Calculated properties

When GeSb2Te4 (I-4m2) is calculated with DFT-PBE, the cell volume is 453.6 Å³ and the number of formula units Z is 2.

We ran DFT (LDA) on NbRuPtAl intermetallic (I$\bar{4}$m2) and found that its cell volume is 116.8 Å³, its number of formula units Z is 2 and its volume per atom is 14.60 Å³.

We ran PET-OMat-S (machine-learned potential) on VTaNbN$_{3}$ (vanadium tantalum niobium nitride) (P3m1) and found that its cell volume (Z = 1) is 61.52 Å³.

We ran r2SCAN+rVV10 on La$_{5}$Pb$_{3}$I (lanthanum lead iodide) (P6$_{3}$/mcm) and found that its cell volume (Z = 2) is 596.0 Å³.

We ran SevenNet-l3i5+D3(BJ) (machine-learned potential) on ScAgSe$_{2}$ (scandium silver selenide) (C2/m) and found that its cell volume is 362.3 Å³ and its number of atoms in the cell is 16.

When Sc$_{4}$Fe$_{2}$NiBe intermetallic (R$\bar{3}$m) is calculated with DFT-r2SCAN, the cell volume (hexagonal axes, 72 atoms) is 1190 Å³.

When AlTe (aluminum monotelluride) (P6$_{3}$/mmc) is calculated with rev-vdW-DF2, the cell volume is 121.0 Å³ and the number of formula units Z is 2.

When Pt4AgTiCu4 (Pmmm) is calculated with optB88-vdW, the cell volume (Z = 1) is 144.0 Å³ and the volume per atom is 14.40 Å³.

We ran DFT-r2SCAN on LaPdPtAl (P-6m2) and found that its cell volume (8 atoms) is 166.1 Å³.

When ordered In$_{0.5}$Ga$_{0.5}$ (Cmcm) is calculated with DFT-r2SCAN, the cell volume (8 atoms) is 179.1 Å³.

When Hf$_{2}$CuIr intermetallic (Fm$\bar{3}$m) is calculated with WC, the cell volume (16 atoms) is 270.8 Å³.

We ran DFT-r2SCAN on Rb$_{2}$K$_{2}$Sr$_{3}$CaSb$_{4}$ (Fmm2) and found that its cell volume is 2117 Å³, its number of formula units Z is 4 and its volume per atom is 44.09 Å³.

We ran r2SCAN+D3(BJ) on Hf$_{2}$NbSe$_{6}$ (hafnium niobium selenide) (C2/m) and found that its cell volume is 440.0 Å³, its number of formula units Z is 2 and its volume per atom is 24.44 Å³.

When TaIr (I41/amd) is calculated with DFT (LDA), the cell volume (8 atoms) is 122.8 Å³ and the volume per atom is 15.35 Å³.

When RhPt$_{3}$ intermetallic (I4/mmm) is calculated with DFT-r2SCAN, the cell volume (8 atoms) is 119.8 Å³.

We ran DFT-PBEsol on ReSTe (F-43m) and found that its cell volume is 1003 Å³, its number of formula units Z is 16 and its volume per atom is 20.90 Å³.

When ZrHfCN (Cm) is calculated with revPBE, the cell volume is 200.8 Å³, the number of formula units Z is 4 and the volume per atom is 12.55 Å³.

When MgPd5P (P4/mmm) is calculated with LAK, the cell volume (Z = 1) is 112.4 Å³.

When Mg$_{2}$AuAg intermetallic (Fm$\bar{3}$m) is calculated with EAM (force field), the cell volume (16 atoms) is 309.9 Å³.

We ran r2SCAN+U on CuMg4O5 (I4/m) and found that its cell volume (20 atoms) is 186.2 Å³ and its volume per atom is 9.310 Å³.

We ran DFT-PBEsol on Hf$_{4}$ZrN$_{5}$ (hafnium zirconium nitride) (I4/mmm) and found that its cell volume is 228.3 Å³ and its number of formula units Z is 2.

We ran DFT-r2SCAN on tetragonal Ta3Sr2FrO10 (P4/mmm, #123) and found that its cell volume (Z = 1) is 242.2 Å³.

We ran DFT-PBEsol on Ga2NP (P3m1) and found that its cell volume (Z = 2) is 123.9 Å³.

We ran DFT-r2SCAN on La$_{2}$Mg$_{2}$Te$_{5}$ (lanthanum magnesium telluride) (Cmc2$_{1}$) and found that its cell volume (Z = 4) is 1124 Å³.

We ran GFN1-xTB (tight binding) on Ga$_{4}$PAs$_{3}$ (Pmm2) and found that its cell volume is 188.9 Å³ and its number of formula units Z is 1.

We ran DFT-r2SCAN on Au$_{2}$Ni$_{2}$SnBi intermetallic (Cmcm) and found that its cell volume is 441.8 Å³ and its number of formula units Z is 4.

We ran PET-OMAD-S+D3(BJ) (machine-learned potential) on CdHgCl$_{2}$Br$_{2}$ (Pm) and found that its cell volume is 153.7 Å³ and its number of formula units Z is 1.

We ran DFT-PBEsol on MoO$_{3}$ (molybdic oxide) (Cc) and found that its cell volume is 222.5 Å³ and its number of atoms in the cell is 16.

When ordered Ga$_{0.8}$Al$_{0.2}$As$_{0.6}$Sb$_{0.4}$ (R3m) is calculated with PET-OMat-S (machine-learned potential), the cell volume (hexagonal axes) is 790.1 Å³ and the number of atoms in the cell is 30.

When YPb intermetallic (Cmcm) is calculated with DFT-r2SCAN, the cell volume is 232.3 Å³ and the number of atoms in the cell is 8.

When In$_{5}$Sn$_{3}$ intermetallic (P4/mmm) is calculated with PET-OMAD-S (machine-learned potential) (remark: doubtful: it relaxed to a cell whose proportions differ from the given one's by over 8%), the cell volume is 207.5 Å³ and the number of atoms in the cell is 8.

When PbMg$_{3}$Se$_{2}$Te$_{2}$ (Amm2) is calculated with DFT (LDA), the cell volume is 479.6 Å³ and the number of formula units Z is 2.